Calculated properties

- CsVS3 [P-1]: DFT-r2SCAN (remark: doubtful) volume of the conventional unit cell 286.0 Å³, number of formula units Z 2, volume per atom 28.60 Å³
- ordered Ge0.5Sn0.5STe [P-3m1]: rev-vdW-DF2 volume of the conventional unit cell (6 atoms) 147.0 Å³
- Sr3RuO5 [Immm]: SevenNet-0 (machine-learned potential) volume of the conventional unit cell 270.6 Å³, number of atoms in the cell 18
- Mg4ZrAg5 [P4/mmm]: DFT-r2SCAN volume of the conventional unit cell (10 atoms) 184.3 Å³
- LuTaO4 [I41/a]: DFT-r2SCAN volume of the conventional unit cell 284.4 Å³, number of atoms in the cell 24
- MgNb2Ti [P4/mmm]: LAK volume of the conventional unit cell 76.69 Å³, number of formula units Z 1
- Zn2Ge2P2SbAs [P1]: DFT-PBEsol volume of the conventional unit cell (8 atoms) 177.7 Å³, volume per atom 22.22 Å³
- Nb2FeCo3 [P63/mmc]: DFT-r2SCAN volume of the conventional unit cell 158.7 Å³, number of formula units Z 2